{"compound": "Sc2Ti3Ge4 (001)", "space_group": "Pnma, #62", "method": "DFT (r2SCAN)", "specific surface energy [J/m^2]": 1.70}